DFT results

We ran r²SCAN on Ba$_{3}$(BO$_{3}$)As [P6$_{3}$/mmc] and found that its Fröhlich effective mass for holes is 1.4 m0 and its electron Fröhlich mass is 1.0 m0.
When cuprite (Cu$_{2}$O) is calculated with r²SCAN, the Fröhlich effective mass for holes is 1.1 m0 and the electron Fröhlich mass is 0.93 m0.